{"formula": "NiPt2Pd", "sg": "P4/mmm", "xc": "PBEsol+DMFT", "γ [mJ/(mol K²)]": 22.696}
{"formula": "ZnZr4N3", "sg": "P63/mmc", "xc": "r2SCAN, harmonic, at constant volume", "CV(298 K) from r2SCAN harmonic phonons [J/(mol K)]": 165.6}
{"formula": "YAuAl", "sg": "Pnma", "xc": "DFT (r2SCAN)", "heat capacity at constant volume (50 K) [J/(mol K)]": 27.6, "heat capacity at constant volume (100 K) [J/(mol K)]": 50.4, "heat capacity at constant volume (200 K) [J/(mol K)]": 66.3, "heat capacity at constant volume (298 K) [J/(mol K)]": 70.8, "heat capacity at constant volume (600 K) [J/(mol K)]": 73.8, "heat capacity at constant volume (1000 K) [J/(mol K)]": 74.4}
{"formula": "amorphous Ni57.5Nb42.5", "xc": "DFT (r2SCAN)", "remark": "a learned potential made the glass", "phonon entropy at 300 K [k_B per atom]": 3.88, "zero-point energy [meV/atom]": 32.7}
{"formula": "Y2MnRu2", "sg": "Immm, No. 71", "xc": "DFT (r2SCAN)", "ΔE_hull [meV/atom]": 13, "cohesive energy Ec [eV per atom]": 5.11, "electronic DOS g(EF) [per eV per atom]": 0.78, "γ_band [mJ/(mol K²)]": 9.25, "ρ [g/cm³]": 7.19}
{"formula": "Y3Fe2Ga9", "sg": "Immm, No. 71", "xc": "DFT (r2SCAN)", "ΔE_hull [meV/atom]": 33, "cohesive energy Ec [eV per atom]": 3.88, "electronic DOS g(EF) [per eV per atom]": 0.31, "γ_band [mJ/(mol K²)]": 10.1, "ρ [g/cm³]": 6.79}
{"formula": "MgS2", "sg": "Pnnm, No. 58", "xc": "DFT (r2SCAN)", "softest optical mode frequency at q = 0 (negative if unstable) [1/cm]": 92.95, "orientation-averaged linear thermal expansion coefficient αL(300 K) [ppm/K]": 10.27, "Grüneisen constant γ at 300 K": 1.070, "constant-pressure heat capacity at 300 K [J/(mol K)]": 66.21, "standard entropy at 298.15 K [J/(mol K)]": 74.40}
{"formula": "Y2Ni4RhSi3", "sg": "P-4m2, No. 115", "xc": "DFT (r2SCAN)", "ΔE_hull [meV/atom]": 100, "cohesive energy Ec [eV per atom]": 5.37, "electronic DOS g(EF) [per eV per atom]": 0.76, "γ_band [mJ/(mol K²)]": 17.9, "ρ [g/cm³]": 6.66}
{"formula": "Rh2CrSb", "sg": "I4/mmm, No. 139", "xc": "DFT (r2SCAN)", "ΔE_hull [meV/atom]": 0.0, "cohesive energy Ec [eV per atom]": 4.59, "electronic DOS g(EF) [per eV per atom]": 0.56, "γ_band [mJ/(mol K²)]": 5.24, "ρ [g/cm³]": 10.34, "SOC-corrected formation energy [eV per atom]": -0.356}
{"formula": "Co5Pt2PdNi2", "sg": "P4/mmm, No. 123", "xc": "PBEsol+DMFT", "γ [mJ/(mol K²)]": 253.8}
{"formula": "Ba3Bi2ZnO9", "sg": "P-3m1", "xc": "DFT (r2SCAN)", "ΔE_hull [meV/atom]": 0.0, "cohesive energy Ec [eV per atom]": 4.50, "electronic DOS g(EF) [per eV per atom]": 0.09, "γ_band [mJ/(mol K²)]": 3.3, "ρ [g/cm³]": 7.76, "SOC-corrected formation energy [eV per atom]": -1.922}
{"formula": "CaC2O2N2 (calcium cyanate)", "sg": "R3c, No. 161", "xc": "DFT (r2SCAN)", "vibrational entropy at 50 K [J/(mol K)]": 8.4, "vibrational entropy at 100 K [J/(mol K)]": 28.0, "vibrational entropy at 200 K [J/(mol K)]": 67.9, "vibrational entropy at 298 K [J/(mol K)]": 100.8, "vibrational entropy at 600 K [J/(mol K)]": 182.0, "vibrational entropy at 1000 K [J/(mol K)]": 257.6}
{"formula": "Cu4ZnS4", "sg": "I-42m, No. 121", "xc": "DFT (r2SCAN)", "ΔE_hull [meV/atom]": 96, "cohesive energy Ec [eV per atom]": 3.54, "electronic DOS g(EF) [per eV per atom]": 0.55, "γ_band [mJ/(mol K²)]": 11.70, "ρ [g/cm³]": 4.91}
{"formula": "C54 titanium disilicide (TiSi2)", "sg": "Fddd, No. 70", "case": "+1.2% uniaxial deformation along [001]", "xc": "PBEsol+DMFT", "γ [mJ/(mol K²)]": 2.967, "measured": "unstrained TiSi2 (face-centred orthorhombic, Fddd): Sommerfeld coefficient = 3.36 mJ/(mol K²) (single crystal, low-temperature heat capacity)"}
{"formula": "PtUSe4", "sg": "P2/m, No. 10", "xc": "r2SCAN+rVV10", "ΔE_hull [meV/atom]": 110, "cohesive energy Ec [eV per atom]": 4.69, "electronic DOS g(EF) [per eV per atom]": 0.41, "γ_band [mJ/(mol K²)]": 5.82, "ρ [g/cm³]": 8.45, "SOC-corrected formation energy [eV per atom]": -0.872}
{"formula": "CsP7", "sg": "Pbcm", "xc": "r2SCAN+rVV10", "vibrational entropy at 50 K [J/(mol K)]": 40.8, "vibrational entropy at 100 K [J/(mol K)]": 89.6, "vibrational entropy at 200 K [J/(mol K)]": 172.0, "vibrational entropy at 298 K [J/(mol K)]": 235.2, "vibrational entropy at 600 K [J/(mol K)]": 363.2, "vibrational entropy at 1000 K [J/(mol K)]": 462.4}